Crystal; Symmetry; Functional; Remark; Result
HfMo7N12; Cm; r²SCAN; -; net moment per formula unit 0.00 μB
PtNi2Ga; P4/mmm; optB88-vdW; -; net magnetic moment 0.68 μB/formula unit
popovite (Cu5O2(AsO4)2); -; r²SCAN; -; magnetic moment per formula unit 0.00 μB
FeRu3Al4; P4/mmm; GGA-PBEsol; another spin order may be lower; magnetic moment 0.91 μB/formula unit
TiSn24Ge7O40; P1; r²SCANh; -; magnetic moment per formula unit 0.00 μB
MnIrCoPb; F-43m; optB88-vdW; another spin order may be lower; magnetic moment 5.06 μB per formula unit
CdTaS2; P6_3/mmc; r²SCAN; -; magnetic moment per formula unit 0.00 μB
LiB3; I4/mcm; r²SCAN; -; total magnetic moment 0.00 μB per formula unit
V3MoO6; Pna2_1; r²SCAN+U; -; magnetic moment per formula unit 6.0 μB
Sr2FeSiO6; Fm-3m; PBE+U; -; net moment 6.0 μB/formula unit
Rb3CoO3I; P6_3/m; r²SCAN+U+rVV10; the magnetic order is undecided; net moment per formula unit 1.00 μB
lanthanum sesquioxide; R32; r²SCAN; -; magnetic moment 0.00 μB per formula unit
FeIr; R-3m; r²SCAN; -; net moment per formula unit 0.00 μB
MgTeO3; P63mc; r²SCAN+rVV10; -; total spin moment 0.00 μB/formula unit
IrCo3; R-3m; GGA-PBEsol; other calculations of this phase find no net moment; net moment per formula unit 5.11 μB
Na2Ba6Cr2Ru2O17; P6_3/mmc; r²SCAN; -; net magnetic moment per formula unit 0.00 μB
Cd3CoSe2S2; Amm2; GGA-PBE; another spin order may be lower; net moment 3.00 μB/formula unit
MgNi15Sn4; P4/mmm; r²SCAN; -; total spin moment 2.31 μB per formula unit
Ge2MnTe4; R-3m; r²SCAN+rVV10; other calculations of this phase find no net moment; net magnetic moment per formula unit 3.51 μB
Ruddlesden–Popper Sr2FeO3F; -; r²SCAN; other calculations of this phase find no net moment; net moment 4.75 μB/formula unit
Na2CaO2; I-42d; r²SCAN; -; magnetic moment 0.00 μB per formula unit
honeycomb sodium iridate; -; DFT-LDA; -; net magnetic moment 0.07 μB per formula unit
Ta2S5; C2/c; r²SCAN+rVV10; -; net magnetic moment 0.00 μB/formula unit
Pb2Pd2O7; Fd-3m; r²SCAN; -; total spin moment 0.00 μB/formula unit
Ba2IrPd; P-3m1; r²SCAN; -; magnetic moment per formula unit 0.00 μB
copper sesquioxide; R-3c; r²SCAN+rVV10; -; magnetic moment 0.00 μB per formula unit
MnZrSe2; P-6m2; revTPSS; -; net magnetic moment per formula unit 0.00 μB
YGeSb; Cmcm; r²SCAN+rVV10; -; net moment 0.00 μB per formula unit
PbTi4Cl4; P-3m1; optB86b-vdW; -; magnetic moment per formula unit 0.00 μB
Mn2TiNbO6; R3; r²SCAN; -; net moment 1.0 μB/formula unit
Y2Mn2O5; P-3m1; r²SCAN+U; -; magnetic moment 0.00 μB per formula unit
MoTcP2; Pmm2; r²SCAN; -; total magnetic moment 0.00 μB/formula unit